First-principles data

Formula  Functional  Interface energy E_int [J/m²]
HfB2 contact on BAs (001)  DFT (r2SCAN)  2.62
LaPt5 on 6H-SiC(000-1)  DFT (r2SCAN)  0.55
LaSe contact on 6H-SiC (000-1)  DFT (r2SCAN)  2.16
YRh2 contact on Si (111)  DFT (r2SCAN)  -1.08